Boltzmann equation in the hybrid HSE06, with Na's mass set to 6.9 gives NaGe2N3 (Cmc2_1) (temperature: 300, mass of: Na, mass: 6.9) a mean lattice thermal conductivity at 300 K by the Boltzmann equation in HSE06, with one element's mass changed of 41.21 W/(m K), a lattice thermal conductivity in its best direction at 300 K by the Boltzmann equation in HSE06, with one element's mass changed of 44.41 W/(m K), a lattice thermal conductivity in its worst direction at 300 K by the Boltzmann equation in HSE06, with one element's mass changed of 35.40 W/(m K), a ratio of the best direction's lattice thermal conductivity to the worst's at 300 K by the Boltzmann equation in HSE06, with one element's mass changed of 1.25, a mean lattice thermal conductivity with one isotope of each element at 300 K by the Boltzmann equation in HSE06, with one element's mass changed of 43.95 W/(m K) and a mean width of the phonons, as a share of their frequency, at 300 K by the Boltzmann equation in HSE06, with one element's mass changed of 0.57 %.